Computed values

- calcium palladium silicide (CaPdSi) (P2_1/c): DFT-r2SCAN plasma frequency 2.86 eV, rms Fermi velocity ⟨v_F²⟩^(1/2) 4.08 ×10⁵ m/s, ρλ 26.7 ×10⁻¹⁶ Ω m², plasma frequency along the direction where it is lowest 2.53 eV, ħω_p (max) 3.14 eV, product of bulk resistivity and mean free path (ρ0λ) along the optimal axis 23.0 ×10⁻¹⁶ Ω m²
- SrLa4Te5 (I4/mmm): r²SCAN+rVV10 unscreened plasma energy of the conduction electrons 4.13 eV, unscreened plasma energy (minimum over polarisation directions) 3.25 eV, lowest-energy plasmon 10.29 eV, solar absorptance αs (opaque) 58 %, luminous transmittance of a 10 nm thick film 77 %, width of the energy range where the principal components of Re ε differ in sign 0.00 eV
- NaC2O2 (P21/c), at 300 K: DFT-r2SCAN frequency at which the normalised accumulated lattice thermal conductivity for 100 nm crystallites reaches 50% 61 cm⁻¹, frequency at which the normalised accumulated lattice thermal conductivity for 100 nm crystallites reaches 90% 147 cm⁻¹
- AgAl (P-6m2): DFT-r2SCAN plasma frequency 6.63 eV, rms Fermi velocity ⟨v_F²⟩^(1/2) 11.3 ×10⁵ m/s, ρλ 13.4 ×10⁻¹⁶ Ω m², plasma frequency along the direction where it is lowest 6.54 eV, ħω_p (max) 6.82 eV, product of bulk resistivity and mean free path (ρ0λ) along the optimal axis 12.5 ×10⁻¹⁶ Ω m²
- intermetallic Sc2ZrSn (P4/mmm): DFT-r2SCAN ratio of absorption cross-section to particle volume for a small sphere suspended in water at wavelengths of 400 to 700 nm 19 μm²/μm³, ratio of absorption cross-section to particle volume for a small sphere suspended in water at wavelengths of 700 to 1350 nm 7.3 μm²/μm³
- TaN(10-10) [P-6m2] on an In2O3(110) substrate: r²SCAN+rVV10 (remark: this method failed a lab check: work of separation) work of separation (WoS) 1.40 J m-2
- amorphous SiO2–La2O3 (77.3 mol% SiO2, 22.7 mol% La2O3): r²SCAN+rVV10 (remark: a learned potential made the glass; this method failed its lab check; its conductivities tend to be low) harmonic (Allen-Feldman) thermal conductivity at 100 K 0.343 W/mK, harmonic (Allen-Feldman) thermal conductivity at 150 K 0.449 W/mK, harmonic (Allen-Feldman) thermal conductivity at 200 K 0.523 W/mK, harmonic (Allen-Feldman) thermal conductivity at 250 K 0.576 W/mK, harmonic (Allen-Feldman) thermal conductivity at 400 K 0.670 W/mK, harmonic (Allen-Feldman) thermal conductivity at 500 K 0.705 W/mK
- silver copper niobium selenide (AgCu2NbSe4) (P-42m), vanadium at the Nb position: r²SCAN+rVV10 with HSE06 band edges ZPL energy for hole capture by the -1 charge state 1.68 eV, reorganisation energy λ for hole capture by a centre of charge -1 0.09 eV, average phonon energy for hole capture in charge state -1 27 meV, lower bound on the HR factor for hole capture at charge -1 3.5, classical NMP hole-capture barrier (initial charge state -1) 6.69 eV, Eem (radiative h⁺ capture, initial charge -1) 1.58 eV